Simulation summary

Crystal  Symmetry  Functional  Result
C16H24CoN2O14S2  P-1  r2SCAN+rVV10  on-site magnetic moment m_Co 2.60 μ_B
Fe5Ta6V  Cmmm  r²SCAN  on-site magnetic moment m_V 0.45 μ_B